Crystal, Symmetry, Functional, Remark, Result
Li₆Mn₅O₁₀, "Cm, No. 8", DFT-HSE06, -, size of the largest magnetic moment inside any manganese atomic sphere 4.15 μB
PbCrF4, I4/mcm, DFT-HSE06, -, size of the largest magnetic moment inside any chromium atomic sphere 3.08 μB
KPdF4, Cmcm, DFT-HSE06, -, size of the largest magnetic moment inside any palladium atomic sphere 0.55 μB
Rb₂MnBr₄, "P2₁/m, No. 11", DFT-HSE06, -, size of the largest magnetic moment inside any manganese atomic sphere 4.39 μB
Sr3Fe2RhO9, P4/mmm, DFT-HSE06, -, size of the largest magnetic moment inside any iron atomic sphere 3.60 μB; size of the largest magnetic moment inside any rhodium atomic sphere 0.78 μB; size of the largest magnetic moment inside any oxygen atomic sphere 0.23 μB
AgFeCl₃, "C2/m, No. 12", DFT-HSE06, -, size of the largest magnetic moment inside any iron atomic sphere 3.58 μB
Hg₂Mn₃O₈, "C2/m, No. 12", DFT-HSE06, -, size of the largest magnetic moment inside any manganese atomic sphere 2.69 μB
CaAgF4, I41/a, DFT-HSE06, -, size of the largest magnetic moment inside any silver atomic sphere 0.61 μB
AgAlF5, Immm, DFT-HSE06, -, size of the largest magnetic moment inside any silver atomic sphere 0.67 μB
Li2FeF5, C2/c, DFT-HSE06, -, size of the largest magnetic moment inside any iron atomic sphere 4.09 μB; size of the largest magnetic moment inside any fluorine atomic sphere 0.10 μB
Bi2CuTiO6, P21/c, DFT-HSE06, -, size of the largest magnetic moment inside any copper atomic sphere 0.75 μB
RbCrF5, Pmc21, DFT-HSE06, -, size of the largest magnetic moment inside any chromium atomic sphere 1.60 μB
Er2Cu2O5, Pna21, DFT-HSE06, 4f moments left out, size of the largest magnetic moment inside any copper atomic sphere 0.71 μB; size of the largest magnetic moment inside any oxygen atomic sphere 0.14 μB
SrW2O6, C2/m, DFT-HSE06, -, size of the largest magnetic moment inside any tungsten atomic sphere 0.44 μB
Li₄MnOF₅, "C2/m, No. 12", DFT-HSE06, -, size of the largest magnetic moment inside any manganese atomic sphere 3.24 μB
RbTlFe₂Cl₈, "C2/m, No. 12", DFT-HSE06, -, size of the largest magnetic moment inside any iron atomic sphere 3.94 μB; size of the largest magnetic moment inside any chlorine atomic sphere 0.14 μB
NaAg₅Cl₁₂, "P1̄, No. 2", DFT-HSE06, -, size of the largest magnetic moment inside any silver atomic sphere 0.41 μB; size of the largest magnetic moment inside any chlorine atomic sphere 0.25 μB
MnTa2(P2O7)3, P21/c, DFT-HSE06, -, size of the largest magnetic moment inside any manganese atomic sphere 4.26 μB
HgCoV₂O₇, "C2, No. 5", DFT-HSE06, -, size of the largest magnetic moment inside any cobalt atomic sphere 2.63 μB
Ca₉Y₃Co₄O₂₄, "P1, No. 1", DFT-HSE06, -, size of the largest magnetic moment inside any cobalt atomic sphere 1.75 μB; size of the largest magnetic moment inside any oxygen atomic sphere 0.48 μB
alpha-LiVO(PO₄), -, DFT-HSE06, -, size of the largest magnetic moment inside any vanadium atomic sphere 0.73 μB
NiAl₂O₄, "Imma, No. 74", DFT-HSE06, -, size of the largest magnetic moment inside any nickel atomic sphere 1.69 μB
Li₅CrF₈, "Cmmm, No. 65", DFT-HSE06, -, size of the largest magnetic moment inside any chromium atomic sphere 2.41 μB
Cu₂FeScO₄, "P3̄m1, No. 164", DFT-HSE06, -, size of the largest magnetic moment inside any iron atomic sphere 4.07 μB